r2SCAN+U gives Fe₂O(SO₄)₂ (Cmce) a max. atomic moment of 3.71 μ_B, a Js of 0.00 T and an energetic preference for ferromagnetism over the lowest-lying alternative ordering of -197 meV per magnetic atom.
hybrid DFT (HSE06) predicts that Ga vacancy in Ga4Sb3As (P-43m) (remark: further charges may be stable) has a (+1/−1) charge transition level above the VBM of 0.16 eV, a (+1/−1) charge transition level below the CBM of 0.31 eV, a (−1/−2) charge transition level above the VBM of 0.29 eV and a (−1/−2) charge transition level below the CBM of 0.17 eV.
r2SCAN+rVV10 gives amorphous Si₆₄C₃₆ (density 2.618 g/cm³) (remark: a learned potential made the glass; this method failed its lab check; its conductivities tend to be low) a harmonic Allen-Feldman heat conductivity at 300 K of 0.947 W/(m·K) and a thermal diffusivity (300 K) of 0.483 mm²/s.
DFT (r2SCAN) gives MgZr₅N₆ (C2/m) an average volume per atom of 11.8 Å³/atom.
DFT (r2SCAN) predicts that Co₂Pd₃ (R-3m) has an optical dielectric constant (real part, 633 nm) of -18 and an ε2 at 633 nm of 21.
PBEsol+DMFT predicts that Fe₂PdNi₅ (Pbam) has a largest paramagnetic-state d-shell local moment at long times of 2.614 μ_B and a largest equal-time local magnetic moment of any d shell of 2.807 μ_B.
r2SCAN+rVV10 predicts that Ni_Al in PtPd₂Al (Fmmm) (1 in 8) has a density of states within about 0.4 eV of the Fermi energy of 0.652 states/eV per atom, a spin polarization P close to the Fermi level of -10.18 %, a net spin magnetic moment per cell of 1.786 μ_B and a maximum local spin moment of 1.178 μ_B.
PET-MAD-S 1.6 (machine-learned potential) predicts that In2AlNAs2 (P3m1) has a minimum optical phonon frequency ω_min at the Γ point (imaginary modes negative) of 41.52 cm^-1.
r2SCAN+rVV10 predicts that C₃₂H₄₀N₂O₄ (P1) has a hole effective mass along [001] of 19 m_e and an effective hole mass along a direction 4° from the a axis of 24 m_e.
DFT (r2SCAN) gives Y₂Pd₃ZnAl₄ (P-4m2) (remark: metallic, and in good metals electrons carry most of the heat) a bulk/shear modulus ratio of 5.40, a compressional wave velocity of 4.72 km/s, a transverse speed of sound of 1.82 km/s, a vm of 2.06 km/s, a Debye temperature (ΘD) of 233 K and an amorphous limit of the lattice thermal conductivity of 0.67 W/(m·K).
r2SCAN+rVV10 gives RbAc₂CuS₄ (Cmcm) a NN Cu–S separation of 2.34 Å, a NN Ac–S separation of 2.87 Å and a NN Rb–S separation of 3.41 Å.
r2SCAN+rVV10 gives Li(110) on top of VSi-terminated V₃Si(001) (A15 structure) an interfacial work of separation of 2.12 J/m^2, a work of adhesion (capped at twice the metal surface energy) of 1.10 J/m^2, a Young's contact angle of 0 degrees and an interfacial spacing d of 2.20 Å.
vdW-DF3-opt1 gives a (1 0 0) slab of BaPtIn₃ (P4/nmm) (4.8 Å film) a theoretical energy gap of 0.00 eV.
DFT (r2SCAN) gives Rh₆Zn₅As (Immm) an optical dielectric constant (real part, 633 nm) of 3.0 and an ε2 at 633 nm of 19.
r2SCANh predicts that Na2Cu3O4 (Pnma) (remark: the magnetic order is undecided) has a max. atomic moment of 0.67 μ_B, a Js of 0.11 T and an energetic preference for ferromagnetism over the lowest-lying alternative ordering of 3 meV per magnetic atom.
DFT (r2SCAN) predicts that BiZn₂IrO₈ (Cmmm) has a Vzz(Bi) of 51.5 ×10²¹ V/m², a quadrupole asymmetry parameter for bismuth of 0.91, a Bi NQCC (absolute value) of 526 MHz, a highest NQR transition frequency for Bi of 81.5 MHz, a Vzz(Zn) of -2.79 ×10²¹ V/m² and a quadrupole asymmetry parameter for zinc of 0.98.